{"compound": "VMnIrRh intermetallic", "space_group": "Pmmm", "system": "+1.5% (001) biaxial strain", "method": "r²SCAN", "remark": "doubtful", "mean in-plane stress, positive in tension [GPa]": 4.478}